First-principles data

With r2SCAN meta-GGA, we obtain for RhGa4 (P-421c) a unit cell volume of 160.7 Å³ and a number of atoms in the cell of 10. With RPBE, we obtain for hexagonal cadmium telluride (P6_3/mmc) a unit cell volume of 121.3 Å³ and a number of atoms in the cell of 4. Calculations on orthorhombic Sr2H3F (Pmc2_1) with r2SCAN meta-GGA yield a unit cell volume (12 atoms) of 173.8 Å³. Calculations on trigonal PrMn2Sb3O12 (P3) with r2SCAN meta-GGA yield a unit cell volume (18 atoms) of 225.9 Å³. With r2SCAN meta-GGA, we obtain for orthorhombic CdMnHf2O7 (Cmcm) a unit cell volume of 488.0 Å³ and a number of atoms in the cell of 44. With r2SCAN meta-GGA, we obtain for tetragonal Sr3La2O5Te (P4/mmm) a unit cell volume (Z = 1) of 246.4 Å³ and a volume per atom of 22.40 Å³. Calculations on Al4In2WO12 (P1) with DFT (PBEsol) yield a unit cell volume (Z = 1) of 195.2 Å³. With DFT (PBEsol), we obtain for SiSeS (I212121) a unit cell volume of 282.8 Å³, a number of atoms in the cell of 12 and a volume per atom of 23.57 Å³. Calculations on tetragonal Ca2YCu3 (P4/mmm) with DFT (PBEsol) yield a unit cell volume of 125.9 Å³ and a number of atoms in the cell of 6. Calculations on hexagonal TaIrGe (P-6m2) with HSE06 hybrid DFT yield a unit cell volume (Z = 1) of 45.69 Å³. Calculations on ilmenite-type LiAsO3 (R-3) with r2SCAN meta-GGA yield a unit cell volume (hexagonal axes, Z = 6) of 284.8 Å³. With DFT (PBEsol), we obtain for triclinic ordered Ca2Cu2Te0.5S0.5Se2 (P-1) a unit cell volume of 304.4 Å³ and a number of atoms in the cell of 14. Calculations on monoclinic tetraphosphorus pentasulfide (P2_1/m) with rev-vdW-DF2 yield a unit cell volume of 404.7 Å³ and a number of atoms in the cell of 18. With r2SCANh, we obtain for triclinic LaBi3Ni4O12 (P1) a unit cell volume of 225.4 Å³ and a number of formula units Z of 1. With AM05, we obtain for tetragonal Y3CuZn2 (P4/mmm) a unit cell volume (6 atoms) of 127.9 Å³. With vdW-DF2, we obtain for tetragonal MgHg4Se4Te (I-4m2) a unit cell volume of 681.3 Å³ and a number of formula units Z of 2. With r2SCAN+rVV10, we obtain for In4GeBi2Te (I-42m) a unit cell volume of 561.1 Å³ and a number of formula units Z of 2. With DFT (PBE), we obtain for tetragonal Ta6Os3Cu (P4/mmm) a unit cell volume (Z = 1) of 164.1 Å³. With r2SCAN+rVV10, we obtain for KMgP (P4/nmm) a unit cell volume (Z = 2) of 147.5 Å³. With r2SCAN+rVV10, we obtain for triclinic K3Tl2US6 (P-1) a unit cell volume of 651.6 Å³ and a number of atoms in the cell of 24. Calculations on trigonal NiAg3In2 (P-3m1) with PET-OMat-S (machine-learned potential) yield a unit cell volume (6 atoms) of 107.2 Å³. Calculations on InGa2N2As (P3m1) with HISS yield a unit cell volume of 95.07 Å³ and a number of formula units Z of 1. With DFT (PBE), we obtain for tetragonal TiMn2Bi (I4/mcm) a unit cell volume of 586.6 Å³ and a number of formula units Z of 8. Calculations on cubic gallium nitride with HSE06 hybrid DFT yield a unit cell volume of 90.94 Å³ and a number of formula units Z of 4. With DFT (PBEsol), we obtain for hexagonal HfFePb (P-62m) a unit cell volume of 165.5 Å³ and a number of formula units Z of 3. With HSE06+D3, we obtain for triclinic Au3Al(NO2)4(NO3)16 (P-1) a unit cell volume of 1041 Å³ and a number of formula units Z of 1. With DFT (PBEsol), we obtain for tetragonal ordered Cd0.25Zn0.75O (I-42m) a unit cell volume of 205.2 Å³ and a number of atoms in the cell of 16. With rigid-ion Morse (force field), we obtain for Zn2ZrTiO6 (C2/m) a unit cell volume of 248.8 Å³ and a number of formula units Z of 2. Calculations on orthorhombic CoPtFe (Imm2) with PET-OMat-S (machine-learned potential) yield a unit cell volume (Z = 2) of 72.21 Å³ and a volume per atom of 12.04 Å³. With DFT (PBEsol), we obtain for beta-PbO2 (P42/mnm) a unit cell volume (6 atoms) of 84.46 Å³. With DFT (PBE), we obtain for triclinic SnGeSi8C10 (P1) a unit cell volume of 223.2 Å³ and a number of formula units Z of 1. With PET-MAD-S 1.6 (machine-learned potential), we obtain for Pt3Cu2Hg3 (P4mm) a unit cell volume (Z = 1) of 133.9 Å³.